Simulation summary

1. As4 K8 Ti1 [Fd-3m, no. 227]: r2SCAN+rVV10 maximum phonon frequency 276 cm⁻¹, maximum longitudinal phonon frequency at the Gamma point 276 cm⁻¹, centroid of the phonon DOS 120 cm⁻¹, Debye temperature from the mean phonon frequency 230 K, width of the widest forbidden frequency range between phonon bands 69 cm⁻¹, zero-point vibrational energy 22.3 meV/atom
2. K2Zn2Si8O19 [C2], (001) surface, ending in half a plane of O over O and SiO, from the bulk band edges: DFT (r2SCAN) conduction band minimum below the vacuum level 2.54 eV
3. Mg1 Ni2 O3 [P-3m1, no. 164], calculated at 300 K: r2SCAN+U lattice thermal conductivity along the a axis within a single 100 nm grain 15 W/(m K), lattice thermal conductivity along the b axis within a single 100 nm grain 15 W/(m K), c-axis lattice thermal conductivity of a single 100 nm grain 9.4 W/(m K)
4. cubic LiCl(100)/rhombohedral CsICl2(12-32) heterojunction: r2SCAN+rVV10 with HSE06 band edges valence band lineup (LiCl measured from CsICl2) -1.23 eV, conduction band lineup (LiCl measured from CsICl2) 3.46 eV